Simulation summary

Pb<sub>4</sub>As<sub>2</sub>O (space group #107) / GGA-PBEsol / unit cell volume (14 atoms) 356.1 Å³
Cd<sub>7</sub>AuSb<sub>16</sub> (space group #23) / r2SCAN+rVV10 / volume of the conventional unit cell 1486 Å³ / number of atoms in the cell 48 / volume per atom 30.95 Å³
CdBrI (space group #156) / optB88-vdW / unit cell volume 100.0 Å³ / number of atoms in the cell 3 / volume per atom 33.34 Å³
Zr<sub>2</sub>CO (space group #166) / DFT-LDA / cell volume (hexagonal axes) 144.3 Å³ / number of atoms in the cell 12
Pb<sub>2</sub>CGe (space group #156) / GGA-PBEsol / unit cell volume (Z = 2) 195.2 Å³
NiIr<sub>7</sub>Ge<sub>4</sub> (space group #12) / SevenNet-l3i5 (machine-learned potential) / unit-cell volume (24 atoms) 348.1 Å³ / volume per atom 14.50 Å³
Zr<sub>7</sub>HfSi<sub>8</sub> (space group #8) / GGA-PBEsol / conventional cell volume 551.3 Å³ / number of formula units Z 2
Pd<sub>2</sub>TaTe<sub>3</sub> (space group #11) / r2SCAN+rVV10 / unit cell volume (Z = 2) 295.1 Å³
Pb3C2Ge (space group P3m1) / PBEsol+D3(BJ) / cell volume (6 atoms) 133.1 Å³
V<sub>2</sub>TaSiC<sub>4</sub> (space group #156) / GGA-PBEsol / unit cell volume 92.74 Å³ / number of formula units Z 1 / volume per atom 11.59 Å³
Ga<sub>4</sub>Sr (space group #139) / r2SCAN+D3(BJ) / conventional cell volume (Z = 2) 205.6 Å³
GaYO<sub>3</sub> (space group #161) / GGA-PBEsol / unit cell volume (hexagonal axes) 337.0 Å³ / number of formula units Z 6 / volume per atom 11.23 Å³
Sc4B3Bi (space group Cmme) / r²SCAN / volume of the conventional unit cell (160 atoms) 2768 Å³
WAlO4 (space group I41/a) / GGA-PBEsol / unit-cell volume 487.3 Å³ / number of atoms in the cell 48
YSc2Al2N5 (space group R3m) / LAK / unit cell volume (hexagonal axes, 30 atoms) 328.6 Å³
ZrScAg2Ga2 (space group C2/m) / r2SCAN+rVV10 / unit-cell volume (Z = 2) 218.0 Å³ / volume per atom 18.17 Å³
SnCd<sub>2</sub>SiP<sub>4</sub> (space group #82) / r²SCAN / unit cell volume (16 atoms) 373.1 Å³
FeCr<sub>3</sub>Nb<sub>2</sub> (space group #166) / r²SCAN / cell volume (hexagonal axes) 247.5 Å³ / number of formula units Z 3
RuLa<sub>2</sub>Ca (space group #11) / r²SCAN / conventional cell volume 273.8 Å³ / number of atoms in the cell 8 / volume per atom 34.22 Å³
Al<sub>2</sub>TeSe<sub>2</sub> (space group #36) / optB88-vdW / volume of the conventional unit cell (20 atoms) 516.6 Å³
La<sub>2</sub>S<sub>3</sub>O<sub>12</sub> (space group #15) / r²SCAN / unit cell volume 1006 Å³ / number of formula units Z 4
GaBSb<sub>2</sub> (space group #156) / PET-MAD-S 1.6 (machine-learned potential) / cell volume V 92.60 Å³ / number of formula units Z 1
Ru4GeSi (space group P-6m2) / GGA-PBEsol / unit cell volume 80.32 Å³ / number of formula units Z 1
rock-salt LaAs (space group Fm-3m) / GGA-PBEsol / unit cell volume 228.2 Å³ / number of atoms in the cell 8 / volume per atom 28.52 Å³
TaBiCs<sub>4</sub>Cl<sub>12</sub> (space group #166) / r2SCAN+D3(BJ)-ATM / volume of the unit cell (hexagonal axes, Z = 3) 1733 Å³
AlIn<sub>7</sub>P<sub>8</sub> (space group #216) / r2SCAN+rVV10 / unit-cell volume (64 atoms) 1585 Å³
Li2HPO3·H2O (space group P21/c) / r2SCAN+rVV10 / unit cell volume (80 atoms) 743.2 Å³
Ga<sub>3</sub>AlP<sub>2</sub>As<sub>2</sub> (space group #139) / vdW-DF3-opt2 / conventional cell volume 288.6 Å³ / number of atoms in the cell 16
TiSiO<sub>4</sub> (space group #3) / MACE-MPA-0 (machine-learned potential) / unit-cell volume (18 atoms) 290.4 Å³ / volume per atom 16.13 Å³
La3P2Se (space group C2/m) / r2SCAN+SOC / unit-cell volume (Z = 2) 336.6 Å³ / volume per atom 28.05 Å³
IrCsAs<sub>2</sub>Se<sub>6</sub> (space group #12) / rev-vdW-DF2 / cell volume (20 atoms) 636.4 Å³
InY<sub>4</sub>Ge<sub>3</sub> (space group #25) / r²SCAN / volume of the unit cell 192.6 Å³ / number of atoms in the cell 8